LiCuCdGeS4 (space group I-4)
functional: HSE06's gap, shifted by Allen-Heine-Cardona theory (r²SCAN) and a learned potential's expansion (of a structure that only it relaxed)
band gap at 300 K using r2SCAN phonons: 2.22 eV